DFT results

At the MACE-MPA-0 (machine-learned potential) level, ScZr2Ni2 in P4/mbm shows a unit cell volume (Z = 2) of 180.2 Å³.

At the r2SCAN+rVV10 level, Hg3O2Cl2 in P2_1/c shows a unit cell volume (Z = 2) of 271.7 Å³.